rVV10 predicts that HfMo3S6Te2 (P3m1) has a unit cell volume (12 atoms) of 255.1 Å³. DFT-r2SCAN gives Y3InO6 (R-3) a conventional cell volume (hexagonal axes) of 868.8 Å³ and a number of atoms in the cell of 60. DFT-r2SCAN gives Ti2VAl3 (Cmmm) a volume of the unit cell of 187.4 Å³ and a number of formula units Z of 2. HSE06+D3 predicts that InNHBr (Pmn21) has a cell volume (8 atoms) of 125.8 Å³. DFT-r2SCAN gives Tl4As3Bi (P-43m) a unit cell volume of 266.1 Å³, a number of atoms in the cell of 8 and a volume per atom of 33.26 Å³. r²SCAN+D3(BJ)-ATM+SOC predicts that Cs3Rb2CuSb2 (R-3m) has a unit-cell volume (hexagonal axes) of 989.3 Å³, a number of formula units Z of 3 and a volume per atom of 41.22 Å³. r²SCAN+D3(BJ) gives Bi4Se7S (Cm) a unit cell volume of 657.8 Å³, a number of formula units Z of 2 and a volume per atom of 27.41 Å³. DFT-r2SCAN gives Co3PtN (P3m1) a unit cell volume (5 atoms) of 54.30 Å³. r²SCAN+rVV10 gives HgGeMoBr6 (P-1) a unit cell volume of 1750 Å³ and a number of formula units Z of 6. DFT-r2SCAN gives cubic SZO (Pm-3m) a unit cell volume of 71.48 Å³ and a number of formula units Z of 1. DFT (LDA) gives Fe3SnAl2 (P4/mmm) a cell volume V (Z = 1) of 73.28 Å³. EAM (force field) predicts that Ag2Al (Cmmm) (remark: doubtful: it relaxed to a cell whose proportions differ from the given one's by over 8%) has a conventional cell volume (Z = 4) of 201.5 Å³. PBE+D3(BJ) predicts that AlB3N3P (Pmm2) has a volume of the conventional unit cell (Z = 1) of 108.5 Å³ and a volume per atom of 13.57 Å³. revPBE gives potassium tetrafluorogallate (KGaF4) (I-4m2) a unit cell volume (Z = 2) of 224.6 Å³. DFT-PBEsol gives Cu3Ag (P63/mmc) a cell volume V of 101.9 Å³, a number of formula units Z of 2 and a volume per atom of 12.74 Å³. DFT (LDA) gives TlO3Cl (R3m) a unit-cell volume (hexagonal axes, Z = 3) of 230.6 Å³.